Calculated properties

Compound & Space group & Functional & Unscreened plasma energy of free electrons [eV] & Least unscreened plasma energy over polarisations [eV] & Lowest plasmon [eV] & Plasmonic quality −ε1/ε2 at 633 nm & Sunlight absorbed by an opaque piece [%] \\
\hline
SrPt3Ge2 & P63/mmc, No. 194 & r2SCAN meta-GGA & 5.86 & 1.76 & 13.43 & 0.09 & 39 \\